First-principles data

At the PET-OMat-S (machine-learned potential) level, La3Ni4Ga2 (C2/m) shows a volume of the unit cell (Z = 2) of 355.9 Å³.
At the r2SCAN meta-GGA level, Sc4Pd3In (Im-3m) shows a volume of the unit cell of 303.8 Å³, a number of atoms in the cell of 16 and a volume per atom of 18.99 Å³.
According to rev-vdW-DF2, thorium(IV) selenide (ThSe2) (Amm2, orthorhombic) has a volume of the unit cell (Z = 10) of 762.9 Å³ and a volume per atom of 25.43 Å³.
At the r2SCAN meta-GGA level, MnNb3N3 (Pm-3m, cubic) shows a volume of the unit cell (Z = 1) of 81.62 Å³.
At the DFT (PBEsol) level, GeSiCSn (Pmm2, orthorhombic) shows a volume of the unit cell of 71.25 Å³, a number of atoms in the cell of 4 and a volume per atom of 17.81 Å³.
According to HSE06 hybrid DFT, hafnium germanate (HfGeO4) (I41/amd, tetragonal) has a volume of the unit cell of 275.2 Å³ and a number of formula units Z of 4.
At the SevenNet-l3i5 (machine-learned potential) level, RbCuO2 (Cmcm, orthorhombic) shows a volume of the unit cell (16 atoms) of 323.8 Å³.
At the MACE-MPA-0 (machine-learned potential) level, Ba2C3 (Pnnm, orthorhombic) (remark: doubtful) shows a volume of the unit cell (Z = 2) of 232.8 Å³ and a volume per atom of 23.28 Å³.
According to r2SCAN meta-GGA, Mg7Al22O40 (Cm, monoclinic) has a volume of the unit cell of 1292 Å³ and a number of atoms in the cell of 138.
At the HSE06 hybrid DFT level, Na2ZnGe2Se6 (I4/mcm, tetragonal) shows a volume of the unit cell of 1190 Å³ and a number of formula units Z of 4.
According to DFT (PBEsol), Sr2BaAsPO8 (R3m, rhombohedral) has a volume of the unit cell (hexagonal axes, Z = 3) of 539.2 Å³.
At the DFT (PBEsol) level, BaAg2Ge2 (I4/mmm, tetragonal) shows a volume of the unit cell (10 atoms) of 221.1 Å³.
According to r2SCAN meta-GGA, LaPt4Cu (P-6m2, hexagonal) has a volume of the unit cell (6 atoms) of 108.7 Å³.
According to AM05, LaYPtRh (Amm2, orthorhombic) has a volume of the unit cell (Z = 2) of 177.9 Å³.
According to r2SCAN meta-GGA, NiPdSn2O8 (Imm2, orthorhombic) has a volume of the unit cell (24 atoms) of 262.7 Å³ and a volume per atom of 10.95 Å³.
At the r2SCAN meta-GGA level, LiZr2N3 (Cmcm, orthorhombic) shows a volume of the unit cell of 331.4 Å³ and a number of atoms in the cell of 24.
According to MACE-MPA-0 (machine-learned potential), CoPd2NiGe4 (Pm, monoclinic) has a volume of the unit cell (Z = 1) of 119.8 Å³.
At the PET-MAD-S 1.6 (machine-learned potential) level, gamma-zirconium monohydride (P42/mmc, tetragonal) shows a volume of the unit cell of 52.63 Å³ and a number of formula units Z of 2.
According to r2SCAN meta-GGA, NaY2CuS4 (Cmcm) has a volume of the unit cell (Z = 4) of 691.5 Å³.
According to r²SCAN+U, neodymium chromate(V) (NdCrO4) (I41/amd, tetragonal) has a volume of the unit cell (Z = 4) of 344.2 Å³.
According to DFT-LDA, Ba2RuZnN (P4/mmm, tetragonal) has a volume of the unit cell of 117.8 Å³, a number of formula units Z of 1 and a volume per atom of 23.56 Å³.
At the DFT (PBE) level, LaTaTe (P4/nmm, tetragonal) shows a volume of the unit cell (6 atoms) of 177.7 Å³ and a volume per atom of 29.62 Å³.
At the PET-OMAD-S (machine-learned potential) level, Ge2HfN4 (Pm, monoclinic) shows a volume of the unit cell (Z = 2) of 192.1 Å³ and a volume per atom of 13.72 Å³.
At the PET-OMat-S (machine-learned potential) level, iron monosilicide (FeSi) (Pm-3m, cubic) shows a volume of the unit cell (Z = 1) of 20.91 Å³.